First-principles data

formula & space group & system & theory & remark & result \\
\hline
rhombohedral In$_{6}$BAs$_{7}$ & R3m, no. 160 & - & DFT-HSE06 & - & average volume per atom 26.5 Å^3/atom \\
orthorhombic RaSiO$_{3}$ & P2$_{1}$2$_{1}$2$_{1}$, no. 19 & - & r²SCAN shifted to the HSE06 gap & - & long-wavelength index of refraction 1.68; high-frequency dielectric constant ε$_{∞}$ 2.83; optical constant n at 589 nm 1.70; long-wavelength birefringence 0.016; birefringence (λ = 589 nm) 0.018; ν$_{d}$ 63 \\
hexagonal FrSnSb & P6$_{3}$mc, no. 186 & - & r²SCAN+rVV10 & - & effective mass of electrons in the (001) plane 0.22 m0; m$_{e}$*[001] 0.11 m0 \\
monoclinic Ce$_{2}$YRu$_{2}$ & C2/c, no. 15 & - & DFT-r2SCAN & - & ratio of absorption cross-section to particle volume for a small sphere suspended in water at wavelengths of 400 to 700 nm 11 μm²/μm³; ratio of absorption cross-section to particle volume for a small sphere suspended in water at wavelengths of 700 to 1350 nm 4.6 μm²/μm³ \\
PuZn2CsBr8 & R-3 & - & r²SCAN+rVV10 & - & average volume per atom 32.4 Å^3/atom \\
monoclinic Na$_{3}$ScU$_{2}$N$_{6}$ & C2/m, no. 12 & - & DFT-r2SCAN & - & electric field gradient V$_{zz}$ at Sc 4.21 ×10²¹ V/m²; EFG asymmetry parameter η at the Sc site 0.00; abs(C$_{Q}$) for Sc 22.4 MHz; frequency of the uppermost Sc NQR line 4.80 MHz; electric field gradient V$_{zz}$ at U 75.4 ×10²¹ V/m²; EFG asymmetry parameter η at the U site 0.00 \\
Ba6SbB3S12 & P21/c & - & DFT-PBEsol & - & formation enthalpy -1.45 eV per atom \\
tetragonal NiCuIn$_{4}$ & I4/mcm, no. 140 & - & DFT-r2SCAN & - & real dielectric function ε$_{1}$(633 nm) -14; ε$_{2}$ at 633 nm 25 \\
orthorhombic Rh$_{2}$NiSb & Pmmn, no. 59 & - & r²SCAN+SOC & - & m$_{orb}$(Ni) for M ∥ a 0.051 Bohr magnetons; orbital magnetic moment of nickel with spins along c 0.051 Bohr magnetons \\
K2AgNiBr6 & I4/m & - & r²SCAN+U+rVV10 & - & magnetisation μ$_{0M}$ 0.042 T; spin polarization of the density of states at the Fermi level 100 % \\
Sr2GeSe4 & P21 & - & r²SCAN+rVV10 and r²SCAN & - & C$_{46}$ -0.6 GPa \\
KBaUO4 & I4mm & - & r²SCAN+U & - & average volume per atom 18.3 Å^3/atom \\
rhombohedral Sb$_{2}$TeS$_{2}$ & R$\bar{3}$m, no. 166 & holes & r²SCAN+SOC & The undoped crystal's own electrons and holes change the coefficient by 10 μV/K or more up to 10¹⁸ per cm³ at 600 K and up to 10¹⁹ at 900 K, and the second set's often at heavier doping and lower temperature too. Those values, of which some even have their sign reversed, hang on the gap, and on giving electrons and holes the same relaxation time. r2SCAN usually makes a gap too narrow. HSE06 gives these bands a gap of 1.08 eV & Seebeck coefficient (1e+18 cm⁻³ doping, 600 K) 701 μV/K; Seebeck coefficient (1e+19 cm⁻³ doping, 600 K) 515 μV/K; Seebeck coefficient (1e+20 cm⁻³ doping, 600 K) 320 μV/K; Seebeck coefficient (1e+21 cm⁻³ doping, 600 K) 148 μV/K \\
triclinic C$_{12}$H$_{12}$F$_{4}$O$_{8}$Zn & P$\bar{1}$, no. 2 & holes & HSE06+SOC & The holes are so heavy that they may hop rather than move in bands, which the calculation assumes & Seebeck coefficient (1e+18 cm⁻³ doping, 900 K) 766 μV/K; Seebeck coefficient (1e+19 cm⁻³ doping, 900 K) 568 μV/K; Seebeck coefficient (1e+20 cm⁻³ doping, 900 K) 369 μV/K; Seebeck coefficient (1e+21 cm⁻³ doping, 900 K) 166 μV/K \\
ZrO2 & P42/nmc & interstitial Mg & r²SCAN with HSE06 band edges & further charges may be stable & zero-phonon line (ZPL) for hole capture at q = +1 5.02 eV; lattice relaxation energy for hole capture by the +1 charge state 0.91 eV; mean energy of the phonons coupled to hole capture by a centre of charge +1 68 meV; HR factor S, lower limit (h⁺ capture, charge state +1) 13.4; classical hole capture barrier (q = +1) 4.63 eV; photoluminescence peak energy for radiative recombination of a valence-band hole with the defect in charge state +1 4.11 eV \\
trigonal Mn$_{2}$TiO$_{6}$ & P$\bar{3}$1m, no. 162 & calculated at 300 K & r²SCAN+U & - & force from third-order IFCs as % of that from second-order IFCs at classical thermal displacements 12; percent of heat-carrying phonon scattering due to four-phonon processes 5; percent of lattice heat conduction due to interband phonon tunneling 2 \\
tetragonal BaMnAgP & P4/nmm, no. 129 & - & DFT-r2SCAN & - & abs(C$_{Q}$) for Mn 13.0 MHz; frequency of the uppermost Mn NQR line 3.91 MHz; electric field gradient V$_{zz}$ at Ag 14.2 ×10²¹ V/m²; EFG asymmetry parameter η at the Ag site 0.00; electric field gradient V$_{zz}$ at P -0.44 ×10²¹ V/m²; EFG asymmetry parameter η at the P site 0.00 \\
trigonal Ba$_{3}$Fe$_{2}$RhO$_{9}$ & P$\bar{3}$m1, no. 164 & - & DFT-r2SCAN & - & site-averaged Fe spin moment (incl. induced contributions) 4.6 Bohr magnetons; site-averaged Rh spin moment (incl. induced contributions) 3.06 Bohr magnetons \\
HfZrTi2P2 & Pmc21 & - & DFT-r2SCAN & - & average volume per atom 16.3 Å^3/atom \\
orthorhombic PrRe$_{4}$Si$_{2}$ & Cmmm, no. 65 & (010) slab, terminated by Si over 2 Re & DFT-r2SCAN & - & work function Φ 4.80 eV \\
Y5Se2S5 & C2/m & - & DFT-r2SCAN & - & R(450 nm) 22 %; R(550 nm) 17 %; R(633 nm) 14 %; R(650 nm) 14 % \\
C40 VSi$_{2}$ & P6$_{2}$22, no. 180 & - & PBEsol+DMFT & - & long-time d-shell moment in the paramagnet (maximum over sites) 0.232 Bohr magnetons; max. d-shell μ$_{inst}$ 1.832 Bohr magnetons; quasiparticle mass renormalization 1.219 \\
orthorhombic ZnSnO$_{3}$ & Amm2, no. 38 & - & rigid-ion Morse (force field) & - & min. optical phonon freq. at Γ (imag. as negative) -56.89 cm-1 \\
orthorhombic AgZn$_{3}$ & Imm2, no. 44 & - & DFT-r2SCAN & - & resistivity × MFP, worst axis 9.91 ×10⁻¹⁶ Ω m² \\